BiBrTe/MoSi₂N₄ vdW heterojunction by HSE06 with r2SCAN's spin-orbit shift → calculated bandgap of MoSi₂N₄ 2.40 eV
selenate jarosite Fe₃H₆O₁₄RbSe₂ by r2SCAN+U → bulk modulus B 50 GPa